| Formula | Space group | System | Method | Remark | Result |
|---|---|---|---|---|---|
| Al3BP4 | Amm2, #38 | - | SCAN+rVV10 | - | formation energy from the elements -0.5 eV per atom |
| TiMnCoPt | Pmmm | - | DFT-LDA | doubtful | formation energy from the elements -0.5 eV per atom |
| Ag2Au3(100) surface | P4/m, #83 | - | DFT (r2SCAN) | - | work function Φ 4.8 eV |
| Ru6PdP4 | P-6m2, #187 | - | DFT (r2SCAN) | - | D(EF) 0.65 per eV per atom |
| KGaSnS4 | I-4, #82 | - | rev-vdW-DF2 | - | second-order elastic constant C33 24.53 GPa; second-order elastic constant C44 10.09 GPa; Poisson's ratio (Voigt–Reuss–Hill average) 0.268; longitudinal sound velocity vl (polycrystalline) 3.380 km/s; shear sound speed (polycrystalline) 1.902 km/s; θD from the mean sound velocity 207.1 K |
| HfVAl2 | P4/mmm, #123 | - | DFT (r2SCAN) | - | color coordinate L* 78; a* (CIELAB colour) 1; CIE b* 2; C*ab 2 |
| TaN(10-10) (P-6m2) on a monoclinic Al2O3(100) substrate | - | - | r2SCAN+rVV10 with HSE06 band edges | this method failed a lab check: a barrier's change between two metals on one substrate | Ec − EF at the interface 3.50 eV; EF − Ev at the interface 3.14 eV |
| ScGe4Te2 | R-3m, #166 | - | DFT (r2SCAN) | - | calculated density 5.21 g cm⁻³; energy above the convex hull of competing phases 116 meV per atom; energy of cohesion 3.85 eV per atom; DOS at the Fermi level 0.30 per eV per atom |
| Na2Cu2TiTe4 | C2/m, #12 | - | r2SCAN+rVV10 | - | principal component of the electric field gradient at the sodium site 0.31 ×10²¹ V/m²; EFG asymmetry (Na) 0.66; modulus of the sodium nuclear quadrupole coupling e²Qq/h 0.788 MHz; Na NQR frequency ν_NQR (highest line) 0.422 MHz; principal component of the electric field gradient at the copper site 0.82 ×10²¹ V/m²; EFG asymmetry (Cu) 0.23 |
| La3Pt3Sb4 | I-43d | - | r2SCAN+rVV10 | - | theoretical bandgap 0.0 eV |
| SrAl2C2 | P-3m1 | - | r2SCANh | - | theoretical bandgap 1.2 eV |
| ZnBe4Te5 | Cmc2_1, #36 | - | DFT (r2SCAN) | - | atomic volume 24 Å³/atom |
| Bi5Nb3O15 | Pnc2, #30 | - | r2SCAN+rVV10 | - | hull distance 14 meV per atom; energy of cohesion 5.42 eV per atom; calculated density 8.03 g cm⁻³; ΔHf (incl. SOC) -2.029 eV per atom |
| GeSi4Cl2 | P-3m1, #164 | - | r2SCAN+D4 | - | calculated density 2.61 g cm⁻³; energy above the convex hull of competing phases 72 meV per atom |
| VW2GeSi5 | Fmm2, #42 | - | DFT-LDA | - | electronic DOS in a window of about ±0.2 eV centered on the Fermi energy 0.328 states/eV per atom |
| RbNdS2 | R-3m, #166 | - | hybrid DFT (HSE06) | 4f levels left out | theoretical min. direct gap 3.66 eV |
| Cd2TcI8 | C2/m, #12 | - | r2SCAN+rVV10 | - | net spin moment 0.0 μB per atom |
| Y2RhZn3 | Cm, #8 | - | DFT (r2SCAN) | - | K0 88 GPa |
| Ba2NiAu | Amm2, #38 | - | DFT (r2SCAN) | - | mean atoms-in-molecules (AIM) basin volume for Ba 31.5 Å3; mean atoms-in-molecules (AIM) basin volume for Ni 28.4 Å3; mean atoms-in-molecules (AIM) basin volume for Au 35.1 Å3 |
| MnCo2Pb3 | Cmmm, #65 | - | SevenNet-l3i5 (machine-learned potential) | - | lowest zone-center optical phonon frequency (negative if imaginary) 31.38 1/cm |
| Cs2PbSnI6 | P4/mmm, #123 | - | r2SCAN+rVV10 | - | hull distance 46 meV per atom; energy of cohesion 2.77 eV per atom; calculated density 4.68 g cm⁻³; ΔHf (incl. SOC) -1.053 eV per atom |
| RbLiZrF6 | P312, #149 | lattice parameters set to RbLiTiF6 values | DFT (r2SCAN) | - | lowest zone-center optical phonon frequency (negative if imaginary) 72.94 1/cm; average high-frequency dielectric constant 2.017; static refractive index n(0) averaged over directions 1.420; optical anisotropy Δn (ne − no) -0.015 |
| Ni2Ge | P4/nmm, #129 | - | DFT (r2SCAN) | - | shear elastic modulus 21.6 GPa; Young's modulus 62.2 GPa; Poisson's ratio 0.44; calculated density 8.69 g cm⁻³; bulk modulus B 179 GPa; universal anisotropy index A^U 50 |
| In4Te3 | Pnnm, #58 | absolute temperature 300 K | r2SCAN+rVV10 | - | median free path of the heat carriers 29 nm; median vg of heat-carrying phonons 1.4 km/s; median relaxation time τ of the heat carriers 18 ps |
| HfNbCoSi2(20-1) surface | C2/m, #12 | top layer Hf, then NbSi | DFT (r2SCAN) | - | surface relaxation Δz of the outer Hf atoms (relative to the slab center, outward positive) -0.08 Å |
| AgVICl6 | P1 | - | r2SCAN+rVV10 | - | nearest-neighbour V–Cl distance 2.12 Å; nearest-neighbour I–Cl distance 2.49 Å; nearest-neighbour Ag–Cl distance 2.58 Å |
| Ca(OH)2(0001)/1L-InSe interface | - | - | r2SCAN+rVV10 | this method missed its lab check | film's out-of-plane static permittivity 4.30 |
| WN2 | Fd-3m, #227 | biaxially strained by +2.4% in the (001) plane | DD-r2SCANH | - | theoretical bandgap 1.2 eV |
| Cu2HgSiS4 | Pc, #7 | shear strain of +4.5% between the [001] and [010] directions | hybrid DFT (HSE06) | - | lowest zone-center optical phonon frequency (negative if imaginary) 40.48 1/cm |
| Mg2CdZnSe4 | I-42m, #121 | hydrogen in an interstitial position, at the allowed chemical potentials that minimize its formation energy | r2SCAN+rVV10 with HSE06 band edges | - | defect formation energy with EF halfway between the VBM and CBM 1.74 eV |
| BaGd2PtO5 | P4/mbm | at 300 K | DFT (r2SCAN) | - | κ_lat (a axis) 2.7 W m⁻¹ K⁻¹; lattice thermal conductivity along the b axis 2.7 W m⁻¹ K⁻¹; lattice thermal conductivity along the c axis 3.7 W m⁻¹ K⁻¹ |
| Sc3Au2Hg3 | P-62m, #189 | - | DFT (r2SCAN) | - | C_abs/V of a small sphere in water (400–700 nm) 19 μm²/μm³; C_abs/V of a small sphere in water (700–1350 nm) 5.1 μm²/μm³ |